Calculated properties

| Compound | Space group | Functional | Reflectance at 450 nm [%] | Reflectance at 550 nm [%] | Reflectance at 633 nm [%] | Reflectance at 650 nm [%] |
|---|---|---|---|---|---|---|
| Hf2ZrZn | P4/mmm | DFT-r2SCAN | 50 | 57 | 58 | 58 |
| Ca3 Mg7 Pt4 | C2/m | DFT-r2SCAN | 60 | 69 | 70 | 70 |
| Cu1 S3 Sr2 | Immm | DFT-r2SCAN | 19 | 17 | 14 | 14 |
| ordered Hf0.5Ti1.5Rh | P4mm | DFT-r2SCAN | 55 | 61 | 60 | 59 |
| Hf4Au2CN | P-3m1 | DFT-r2SCAN | 48 | 44 | 51 | 52 |
| Zn2 Zr1 | P63/mmc | DFT-r2SCAN | 47 | 46 | 49 | 50 |
| ZrIrCu2 | I4/mmm | DFT-r2SCAN | 57 | 55 | 50 | 49 |
| Cu3 Ni4 Sn1 | Pmma | DFT-r2SCAN | 51 | 57 | 62 | 63 |
| Pd1 Sm1 Sn1 | Pnma | DFT-r2SCAN | 39 | 41 | 45 | 46 |
| Ag1 La2 Pt4 Sn3 | P-4m2 | DFT-r2SCAN | 39 | 48 | 49 | 49 |
| BaAl5 | P6/mmm | DFT-r2SCAN | 73 | 67 | 64 | 65 |
| Sb1 Sc2 Te1 | P63/mmc | r2SCAN+rVV10 | 37 | 34 | 34 | 35 |
| Ga4 La2 Ni1 Pt3 | P-4m2 | DFT-r2SCAN | 48 | 54 | 56 | 57 |
| Ag1 Au2 Nb1 | P4/mmm | DFT-r2SCAN | 46 | 64 | 66 | 66 |
| Cu8 Ga3 La3 | C2/m | DFT-r2SCAN | 52 | 57 | 57 | 58 |
| Ca1 Cu1 La2 | Cmcm | DFT-r2SCAN | 54 | 65 | 62 | 62 |